We ran a dielectric-dependent hybrid with spin–orbit coupling on the junction between KTaxSb1−xO3 (x = 0.25) and KxAg1−xNbO3 (x = 0.5), pseudomorphic on SrTiO3(001) (remark: this method failed a lab check: barrier for electrons) and found that its CBO (K0.5Ag0.5NbO3 − KTa0.25Sb0.75O3) is 0.050 eV. When the junction between lanthanum gallate and potassium niobate, pseudomorphic on KNbO3(001) is calculated with a dielectric-dependent hybrid with spin–orbit coupling (remark: this method failed a lab check: barrier for electrons), the CBO (KNbO3 − LaGaO3) is -2.402 eV. We ran HSE06 with spin–orbit coupling on the junction between gallium arsenide and AlxGa1−xAs (x = 0.5), pseudomorphic on GaAs(001) and found that its CBO (Al0.5Ga0.5As − GaAs) is 0.362 eV, its VBO (GaAs − Al0.5Ga0.5As) is 0.290 eV, its computed Eg(GaAs) is 1.30 eV and its computed Eg(Al0.5Ga0.5As) is 1.96 eV. In the lab, the interface of GaAs with Ga0.5Al0.5As shows a valence band offset of 210 meV (in size, deduced from two-dimensional hole gas at modulation-doped heterojunction). When MgS0.25Te0.75/Zn0.0625Cd0.9375Te on MgS0.25Te0.75(001) is calculated with HSE06 with spin–orbit coupling, the CBO (Zn0.0625Cd0.9375Te − MgS0.25Te0.75) is -0.689 eV, the VBO (MgS0.25Te0.75 − Zn0.0625Cd0.9375Te) is -0.872 eV, the computed Eg(MgS0.25Te0.75) is 2.80 eV and the computed Eg(Zn0.0625Cd0.9375Te) is 1.24 eV. When the junction between K0.5Ag0.5Ta0.5Nb0.5O3 and SrHfxTi1−xO3 (x = 0.75), pseudomorphic on K0.5Ag0.5Ta0.5Nb0.5O3(001) is calculated with a dielectric-dependent hybrid with spin–orbit coupling (remark: this method failed a lab check: barrier for electrons), the CBO (SrHf0.75Ti0.25O3 − K0.5Ag0.5Ta0.5Nb0.5O3) is 1.49 eV. We ran HSE06 with spin–orbit coupling on the junction between In0.0625Al0.25Ga0.6875Sb and In0.25Al0.75As0.25Sb0.75, pseudomorphic on AlSb(001) and found that its CBO (In0.25Al0.75As0.25Sb0.75 − In0.0625Al0.25Ga0.6875Sb) is 0.289 eV, its VBO (In0.0625Al0.25Ga0.6875Sb − In0.25Al0.75As0.25Sb0.75) is 0.308 eV, its computed Eg(In0.0625Al0.25Ga0.6875Sb) is 0.784 eV and its computed Eg(In0.25Al0.75As0.25Sb0.75) is 1.382 eV. We ran HSE06 with spin–orbit coupling on Si0.15625Ge0.84375/Si0.90625Sn0.09375 on Ge(001) and found that its CBO (Si0.90625Sn0.09375 − Si0.15625Ge0.84375) is -0.608 eV and its computed Eg(Si0.15625Ge0.84375) is 0.844 eV. We ran a dielectric-dependent hybrid with spin–orbit coupling on the junction between β-(AlxGa1−x)2O3 (x = 0.25) and β-(AlxGa1−x)2O3 (x = 0.625), pseudomorphic on β-Al0.5Ga1.5O3(001) and found that its CBO (β-Al1.25Ga0.75O3 − β-Al0.5Ga1.5O3) is 0.762 eV, its computed Eg(β-Al0.5Ga1.5O3) is 5.547 eV and its computed Eg(β-Al1.25Ga0.75O3) is 6.495 eV. When the junction between gallium arsenide and Si1−xGex (x = 0.875), pseudomorphic on Ge(110) is calculated with HSE06 with spin–orbit coupling (remark: this method failed a lab check: barrier for electrons), the CBO (Si0.125Ge0.875 − GaAs) is -0.038 eV. We ran HSE06 with spin–orbit coupling on the junction between In0.25Al0.1875Ga0.5625As and InxAl1−xP (x = 0.875), pseudomorphic on In0.875Al0.125P(001) and found that its CBO (In0.875Al0.125P − In0.25Al0.1875Ga0.5625As) is 0.163 eV, its VBO (In0.25Al0.1875Ga0.5625As − In0.875Al0.125P) is 0.462 eV, its computed Eg(In0.25Al0.1875Ga0.5625As) is 1.042 eV and its computed Eg(In0.875Al0.125P) is 1.667 eV. When the junction between In0.875Ga0.125As0.3125P0.6875 and InxGa1−xP (x = 0.875), pseudomorphic on InP(110) is calculated with HSE06 with spin–orbit coupling, the CBO (In0.875Ga0.125P − In0.875Ga0.125As0.3125P0.6875) is 0.095 eV, the VBO (In0.875Ga0.125As0.3125P0.6875 − In0.875Ga0.125P) is 0.150 eV, the computed Eg(In0.875Ga0.125As0.3125P0.6875) is 1.068 eV and the computed Eg(In0.875Ga0.125P) is 1.314 eV. We ran HSE06 with spin–orbit coupling on the junction between In0.5625Ga0.4375As0.5Sb0.5 and gallium antimonide, pseudomorphic on GaSb(110) and found that its CBO (GaSb − In0.5625Ga0.4375As0.5Sb0.5) is 0.548 eV, its VBO (In0.5625Ga0.4375As0.5Sb0.5 − GaSb) is -0.243 eV, its computed Eg(In0.5625Ga0.4375As0.5Sb0.5) is 0.288 eV and its computed Eg(GaSb) is 0.593 eV. We ran HSE06 with spin–orbit coupling on Si0.75Ge0.25/Si0.59375Ge0.28125Sn0.125 on Si0.75Ge0.25(001) and found that its CBO (Si0.59375Ge0.28125Sn0.125 − Si0.75Ge0.25) is 0.022 eV, its VBO (Si0.75Ge0.25 − Si0.59375Ge0.28125Sn0.125) is -0.447 eV, its computed Eg(Si0.75Ge0.25) is 1.020 eV and its computed Eg(Si0.59375Ge0.28125Sn0.125) is 0.594 eV. When the junction between β-(AlxGa1−x)2O3 (x = 0.375) and β-(AlxIn1−x)2O3 (x = 0.75), pseudomorphic on β-Al0.75Ga1.25O3(001) is calculated with a dielectric-dependent hybrid with spin–orbit coupling, the CBO (β-Al1.5In0.5O3 − β-Al0.75Ga1.25O3) is 0.111 eV, the computed Eg(β-Al0.75Ga1.25O3) is 5.937 eV and the computed Eg(β-Al1.5In0.5O3) is 6.148 eV. We ran HSE06 with spin–orbit coupling on the junction between In0.3125Ga0.6875P0.5625Sb0.4375 and In0.875Al0.125As0.1875P0.8125, pseudomorphic on InP(001) and found that its CBO (In0.875Al0.125As0.1875P0.8125 − In0.3125Ga0.6875P0.5625Sb0.4375) is -0.162 eV, its VBO (In0.3125Ga0.6875P0.5625Sb0.4375 − In0.875Al0.125As0.1875P0.8125) is 0.622 eV, its computed Eg(In0.3125Ga0.6875P0.5625Sb0.4375) is 0.947 eV and its computed Eg(In0.875Al0.125As0.1875P0.8125) is 1.41 eV. We ran a dielectric-dependent hybrid with spin–orbit coupling on the junction between BiLuO3 and BaxPb1−xHfO3 (x = 0.5), pseudomorphic on BiLuO3(001) (remark: this method failed a lab check: barrier for electrons) and found that its CBO (Ba0.5Pb0.5HfO3 − BiLuO3) is 0.485 eV. When the junction between LaGaxLu1−xO3 (x = 0.75) and SrZrxTi1−xO3 (x = 0.5), pseudomorphic on SrTiO3(001) is calculated with a dielectric-dependent hybrid with spin–orbit coupling (remark: this method failed a lab check: barrier for electrons), the CBO (SrZr0.5Ti0.5O3 − LaGa0.75Lu0.25O3) is -1.933 eV. When the junction between BiAlxGa1−xO3 (x = 0.75) and lanthanum gallate, pseudomorphic on BiAl0.75Ga0.25O3(001) is calculated with a dielectric-dependent hybrid with spin–orbit coupling (remark: this method failed a lab check: barrier for electrons), the CBO (LaGaO3 − BiAl0.75Ga0.25O3) is 1.284 eV. When the junction between indium phosphide and InxAl1−xP (x = 0.75), pseudomorphic on GaAs0.5625Sb0.4375(001) is calculated with HSE06 with spin–orbit coupling, the CBO (In0.75Al0.25P − InP) is 0.335 eV, the VBO (InP − In0.75Al0.25P) is 0.100 eV, the computed Eg(InP) is 1.394 eV and the computed Eg(In0.75Al0.25P) is 1.829 eV. When the junction between BiAlxSc1−xO3 (x = 0.75) and lead titanate, pseudomorphic on BiAl0.75Sc0.25O3(001) is calculated with a dielectric-dependent hybrid with spin–orbit coupling (remark: this method failed a lab check: barrier for electrons), the CBO (PbTiO3 − BiAl0.75Sc0.25O3) is -0.575 eV. We ran HSE06 with spin–orbit coupling on the junction between In0.5Ga0.5As0.5625Sb0.4375 and In0.0625Al0.875Ga0.0625As, pseudomorphic on InP(001) and found that its CBO (In0.0625Al0.875Ga0.0625As − In0.5Ga0.5As0.5625Sb0.4375) is 0.445 eV, its VBO (In0.5Ga0.5As0.5625Sb0.4375 − In0.0625Al0.875Ga0.0625As) is 0.851 eV, its computed Eg(In0.5Ga0.5As0.5625Sb0.4375) is 0.351 eV and its computed Eg(In0.0625Al0.875Ga0.0625As) is 1.65 eV. We ran a dielectric-dependent hybrid with spin–orbit coupling on β-Al0.25Ga1.75O3/β-Al1.25Ga0.75O3 on β-Ga2O3(010) and found that its CBO (β-Al1.25Ga0.75O3 − β-Al0.25Ga1.75O3) is 1.02 eV, its computed Eg(β-Al0.25Ga1.75O3) is 5.24 eV and its computed Eg(β-Al1.25Ga0.75O3) is 6.37 eV. When the junction between In0.4375Ga0.5625As0.8125P0.1875 and indium phosphide, pseudomorphic on InP(001) is calculated with HSE06 with spin–orbit coupling, the CBO (InP − In0.4375Ga0.5625As0.8125P0.1875) is 0.205 eV, the VBO (In0.4375Ga0.5625As0.8125P0.1875 − InP) is 0.424 eV, the computed Eg(In0.4375Ga0.5625As0.8125P0.1875) is 0.755 eV and the computed Eg(InP) is 1.384 eV. When Cd0.75Mg0.25Te/Cd0.25Mg0.75Te on Hg0.3125Cd0.6875Te(001) is calculated with HSE06 with spin–orbit coupling, the CBO (Cd0.25Mg0.75Te − Cd0.75Mg0.25Te) is 0.461 eV, the VBO (Cd0.75Mg0.25Te − Cd0.25Mg0.75Te) is 0.325 eV, the computed Eg(Cd0.75Mg0.25Te) is 1.641 eV and the computed Eg(Cd0.25Mg0.75Te) is 2.426 eV. When In0.75Al0.25As0.625P0.375/InP on InP(110) is calculated with HSE06 with spin–orbit coupling, the CBO (InP − In0.75Al0.25As0.625P0.375) is -0.057 eV, the VBO (In0.75Al0.25As0.625P0.375 − InP) is 0.202 eV, the computed Eg(In0.75Al0.25As0.625P0.375) is 1.239 eV and the computed Eg(InP) is 1.384 eV.